First-principles data

[mBEEF] Eu2Li2Te2HF (P21/m), 2 + 2 superlattice: largest single-site spin moment (m_max) = 6.754 μB
[LAK] LiGaMn₂O₆ (lithium gallium manganese oxide) (R3, #146): largest single-site spin moment (m_max) = 2.896 μB